formula & symmetry & system & theory & median free path (heat carriers) [nm] & median speed (heat carriers) [km/s] & median lifetime (heat carriers) [ps] \\
\hline
Ba$_{2}$P$_{2}$TeO$_{9}$ & No. 2 & at 600 K & r2SCAN meta-GGA & 9.5 & 2.4 & 3.2 \\